{"compound": "dihafnium nitride", "space_group": "No. 164", "method": "r²SCAN", "cell volume (3 atoms) [Å³]": 46.49}
{"compound": "fcc lanthanum", "method": "revTPSS", "cell volume [Å³]": 138.3, "number of atoms in the cell": 4, "volume per atom [Å³]": 34.57}
{"compound": "AlB2-type NbB2", "space_group": "P6/mmm", "method": "MACE-MPA-0 (machine-learned potential)", "cell volume [Å³]": 28.62, "number of formula units Z": 1, "volume per atom [Å³]": 9.540}
{"compound": "TaNbC2", "space_group": "No. 187", "method": "PET-OMat-S (machine-learned potential)", "cell volume [Å³]": 53.24, "number of atoms in the cell": 4}
{"compound": "Ti2Pt2AlSb", "space_group": "No. 122", "method": "LDA", "cell volume (Z = 4) [Å³]": 438.4}
{"compound": "PtPdNi2", "space_group": "No. 139", "method": "EAM (force field)", "cell volume (8 atoms) [Å³]": 102.1}
{"compound": "ScBN2", "space_group": "No. 187", "method": "rev-vdW-DF2", "cell volume [Å³]": 122.2, "number of formula units Z": 3, "volume per atom [Å³]": 10.19}
{"compound": "NbV2Co9", "space_group": "No. 123", "method": "r²SCAN", "cell volume (Z = 1) [Å³]": 134.4}